First-principles data

Formula	Symmetry	Method	Remark	Result
monoclinic Ba₂CuTaTe₅	No. 12	r²SCAN	the magnetic order is undecided	total magnetic moment per formula unit 0.03 μB
cubic Sc₄Ni₅Bi₄	No. 215	PBE	-	total magnetic moment per formula unit 0.00 μB
Sn2O3	R-3	rev-vdW-DF2	-	net magnetic moment 0.00 μB per formula unit
rhombohedral Ti₂₅N₂₆	No. 166	r²SCAN	-	total magnetic moment per formula unit 0.00 μB
tetragonal Fe₂CoPt₂Ni	No. 99	PBEsol	another spin order may be lower	total magnetic moment 8.80 μB per formula unit
LiAlSiS4	I222	r²SCAN	-	total spin moment 0.00 μB/formula unit
rhombohedral Ba₄O₃	No. 166	rev-vdW-DF2	-	total magnetic moment 0.00 μB per formula unit
trigonal PdRhTe₂	No. 164	r²SCAN+rVV10	-	total spin moment 0.00 μB/formula unit
hexagonal GaHfSe₃	No. 194	r²SCAN+rVV10	-	total spin moment per formula unit 0.00 μB
CsMg2(BF4)5	P-1	r²SCAN	-	magnetic moment 0.00 μB per formula unit
hexagonal LaHTe	No. 187	r²SCAN	-	net moment 0.00 μB/formula unit
HfPtMn	I4mm	PBEsol	-	net moment 0.00 μB/formula unit
monoclinic CaYbHf₂O₆	No. 11	r²SCAN	-	total spin moment per formula unit 0.00 μB
tetragonal ErSnTe	No. 129	PBEsol	4f moments left out	total spin moment per formula unit 0.00 μB
Cs2NaUCl6	Fm-3m	PBEsol+U	-	total spin moment per formula unit 3.0 μB
hexagonal Sc₆FeTe₂	No. 189	r²SCAN	-	total magnetic moment 2.16 μB per formula unit
orthorhombic SnGeSe₂	No. 26	PBE	-	net magnetic moment 0.00 μB per formula unit
orthorhombic Pb₃O₂I₂	No. 62	r²SCAN	-	total spin moment per formula unit 0.00 μB
orthorhombic Cu₂ZnSiSe₄	No. 62	r²SCAN+rVV10	-	total spin moment 0.00 μB per formula unit
hexagonal RbHf₉N₁₀	No. 194	r²SCAN	-	total magnetic moment 0.00 μB per formula unit
tetragonal Ta₂NbRe₂	No. 139	r²SCAN	-	magnetic moment per formula unit 0.00 μB
tetragonal LiCo₂Ni₅	No. 123	r²SCAN	-	total spin moment 7.0 μB per formula unit
monoclinic VSnS₄	No. 10	LDA	another spin order may be lower	total magnetic moment per formula unit 0.62 μB
orthorhombic Co₂Cu₂Al	No. 44	LDA	another spin order may be lower	magnetic moment per formula unit 2.43 μB
L12 TaRh3	Pm-3m	rev-vdW-DF2	-	total spin moment 0.00 μB per formula unit
Hf2VTiO8	C222	PBEsol	another spin order may be lower	total spin moment 1.00 μB/formula unit
cubic Na₃NbSe₄	No. 217	PBE	-	total magnetic moment per formula unit 0.00 μB
cubic MnGa₄	No. 229	WC	-	magnetic moment per formula unit 0.00 μB
tetragonal Pd₂HgZn	No. 123	r²SCAN	-	total magnetic moment per formula unit 0.00 μB
rhombohedral Tl₃AsSe₄	No. 160	r²SCAN	-	magnetic moment 0.00 μB/formula unit
monoclinic MnFe₃As₄	No. 11	r²SCAN	-	magnetic moment 0.00 μB/formula unit
tetragonal Cu₄HfTe₄	No. 121	r²SCAN	-	magnetic moment 0.00 μB per formula unit